Task: estimate the MACE-MPA-0 (machine-learned potential) result for SrPbGe2O6 in P4/mmm.
Answer: conventional cell volume 117.4 Å³ and number of atoms in the cell 10

Task: estimate the r2SCAN result for tetragonal Cd₂GeS₄ in No. 82.
Answer: conventional cell volume 335.3 Å³ and number of atoms in the cell 14

Task: estimate the AM05 result for alpha-AgGaO2 in R-3m.
Answer: unit cell volume (hexagonal axes, 12 atoms) 145.6 Å³ and volume per atom 12.13 Å³

Q: What does OFR2 give for tetragonal Nb₄CrMoB₄ in No. 83?
A: The unit-cell volume (10 atoms) is 117.0 Å³.

Task: estimate the r²SCAN+rVV10 result for orthorhombic Rb₂Zn₃S₄ in No. 72.
Answer: conventional cell volume (Z = 4) 842.4 Å³ and volume per atom 23.40 Å³

Q: What does r2SCAN give for triclinic Ag₁₆Hg₇RhGe₈S₃₂ in No. 1?
A: The volume of the conventional unit cell is 1470 Å³ and the number of formula units Z is 1.

Task: estimate the PBE result for luzonite AlGa₃As₄ in No. 215.
Answer: cell volume V 191.1 Å³, number of formula units Z 1 and volume per atom 23.89 Å³

Task: estimate the r²SCAN+rVV10 result for tetragonal Ba₃ZrS₅ in No. 140.
Answer: unit cell volume (Z = 4) 1027 Å³

Q: What does PET-OMat-S (machine-learned potential) give for trigonal In₂GaN₃ in No. 156?
A: The unit cell volume (6 atoms) is 87.90 Å³.

Q: What does r2SCAN give for FrLiLa2O4 in Cmcm?
A: The unit cell volume is 578.2 Å³, the number of formula units Z is 4 and the volume per atom is 18.07 Å³.

Q: What does AM05 give for cristobalite-like BPO₄?
A: The unit cell volume (12 atoms) is 131.0 Å³ and the volume per atom is 10.92 Å³.

Q: What does r2SCAN give for orthorhombic SrCuNpN₃ in No. 63?
A: The conventional cell volume is 348.0 Å³, the number of formula units Z is 4 and the volume per atom is 14.50 Å³.

Q: What does PBEsol give for monoclinic Cu₂HgSnSSe₃ in No. 8?
A: The unit cell volume is 373.4 Å³, the number of atoms in the cell is 16 and the volume per atom is 23.34 Å³.

Task: estimate the LDA result for tetragonal BaMgO₂ in No. 129.
Answer: cell volume V (Z = 2) 116.4 Å³

Q: What does SevenNet-0 (machine-learned potential) give for rhombohedral PtAgCu₃ in No. 160?
A: The cell volume V (hexagonal axes) is 212.7 Å³ and the number of formula units Z is 3.

Task: estimate the r²SCAN+rVV10 result for hexagonal Bi₃OSe₃ in No. 176.
Answer: cell volume V 392.6 Å³ and number of atoms in the cell 14

Q: What does PBE give for MnNi2 in I4/mmm?
A: The volume of the conventional unit cell (6 atoms) is 70.74 Å³.

Q: What does PET-MAD-S 1.6 (machine-learned potential) give for monoclinic Mg₂Zn₄SSe₅ in No. 8?
A: The cell volume V (24 atoms) is 559.1 Å³.

Q: What does MACE-MPA-0 (machine-learned potential) give for rhombohedral Ta₂W₂Mo in No. 166?
A: The unit cell volume (hexagonal axes) is 251.8 Å³, the number of formula units Z is 3 and the volume per atom is 16.79 Å³.

Task: estimate the r2SCAN result for cubic YPd₃S₄ in No. 223.
Answer: volume of the conventional unit cell (16 atoms) 297.0 Å³ and volume per atom 18.56 Å³

Task: estimate the r²SCAN+U result for triclinic CuCoScF₇ in No. 2.
Answer: unit cell volume (80 atoms) 979.2 Å³

Q: What does r²SCAN+rVV10 give for In4Te2S in Pnnm?
A: The cell volume is 826.0 Å³ and the number of atoms in the cell is 28.

Q: What does PET-OMat-S (machine-learned potential) give for tetragonal IrCo₈ in No. 139?
A: The unit cell volume is 204.1 Å³ and the number of atoms in the cell is 18.

Q: What does r2SCAN give for orthorhombic InGaAl₃N₅ in No. 44?
A: The volume of the conventional unit cell is 230.8 Å³, the number of formula units Z is 2 and the volume per atom is 11.54 Å³.